With DFT (PBEsol), we obtain for Ag1 Cu1 Ni2 O4 (P-6m2) a lowest zone-center optical phonon frequency (negative if imaginary) of 48.78 cm^-1.

Calculations on zincblende MgS (carriers: both) with PBEsol, with HSE06's band energies yield a μh (best axis, full matrix elements) of 8 cm²/(V s), a hole mobility weighted by the density-of-states effective mass to the power 3/2 of 56 cm²/(V s), a hole transport lifetime τtr of 9 fs, a magnitude of the Seebeck coefficient at a hole concentration of 10¹⁸ cm⁻³ in that model of 620 μV K⁻¹, a percentage of hole resistivity due to acoustic phonon scattering (rounded to the nearest 5%) of 30 % and a hole DOS effective mass from the HSE06 band structure of 3.53 m0.